First-principles data

At the DFT (r2SCAN) level, IrNi3Co2 (space group Cmmm) shows a sizes of spin moments (with spin-orbit coupling, Co) of 2.09 μB, a sizes of spin moments (with spin-orbit coupling, Ni) of 0.84 μB, a sizes of spin moments (with spin-orbit coupling, Ir) of 0.83 μB and a net spin moment (with spin-orbit coupling) of 7.10 μB per formula unit. At the r2SCAN+rVV10 level, C13H12O2S2 (space group P-1) shows a hole mass (at 9° from [10−1]) of 2.2 m_e, a hole mass (at 11° from [101]) of 5.4 m_e and a hole mass (at 9° from the normal to the ac plane) of 20 m_e. According to r2SCAN+rVV10, Al4GaSb5 (space group Imm2) has a mean Bader charge (Ga) of 0.40 e, a mean Bader charge (Al) of 1.81 e and a mean Bader charge (Sb) of -1.53 e. At the PET-OMat-S (machine-learned potential) level, AgRh4Ti5 (space group P4/mmm) shows a lowest optical phonon at the zone centre (negative if imaginary) of 44.90 cm⁻¹. According to r2SCAN with HSE06 band edges, nitrogen incorporated on the oxygen sublattice (NO) in hexagonal InYO3 (space group P63cm) (Wyckoff position 4b at (1/3, 2/3, 0.24)) has an emission width at 300 K (hole capture at charge -1) of 0.58 eV. At the vdW-DF-cx level, BaSrS2O8 (space group R-3) (at 15 GPa) shows a lowest optical phonon at the zone centre (negative if imaginary) of -76.21 cm⁻¹. At the DFT (r2SCAN) level, IrCa3O5 (space group C2/c) shows a largest atomic moment of 0.45 μB, a magnetisation of 0.00 T and a lead of parallel spins over the best other order of -3 meV per magnetic atom. At the G0W0+BSE level, LaKO2 (space group P63/mmc) (remark: doubtful) shows a binding energy of the lowest direct exciton of 0.678 eV, an energy of the lowest bright exciton of 4.582 eV and a refractive index at 589 nm with excitons of 2.004. At the r2SCAN+rVV10 level, amorphous Ta44Hf32Y24 oxide (remark: a learned potential made the glass) shows a mean Born charge (Hf) of 5.15 e, a mean Born charge (O) of -2.47 e, a mean Born charge (Ta) of 5.82 e and a mean Born charge (Y) of 4.06 e. At the DFT (r2SCAN) level, InZnYCa (space group P4mm) shows an absorption of a small sphere in water (400 to 700 nm) of 15 μm²/μm³ and an absorption of a small sphere in water (700 to 1350 nm) of 7.7 μm²/μm³. According to DFT (r2SCAN), In3Pd12Sc (space group P4/mmm) has a states at the Fermi level of 0.70 per eV per atom. At the r2SCAN+U level, CoGeIrO6 (space group P-31c) shows a formation energy of -1.25 eV/atom.